Calculated properties

Compound  Space group  Functional  Remark  Result
Li4O  I4_1/amd  r²SCAN  -  theoretical density 1.26 g/cm^3; ΔE vs. competing phases 179 meV atom⁻¹; atomisation energy per atom 2.84 eV per atom
ScRhIr5SnB  Imm2  r²SCAN  -  theoretical density 15.87 g/cm^3; atomisation energy per atom 6.57 eV per atom; N(EF) 0.36 per eV per atom
a-Ge28Si6Sb7Te59  -  r2SCAN+rVV10  a learned potential made the glass  density (d) 5.336 g/cm^3; elastic modulus (E) 22.942 GPa; mean coordination number (MCN) 2.794; mean bond length ⟨d⟩ 2.717 Å; formation energy per atom 0.039 eV per atom
amorphous As35Si14Te51  -  r2SCAN+rVV10  a learned potential made the glass  density (d) 4.859 g/cm^3; elastic modulus (E) 18.930 GPa; mean coordination number (MCN) 2.653; mean bond length ⟨d⟩ 2.568 Å; formation energy per atom 0.072 eV per atom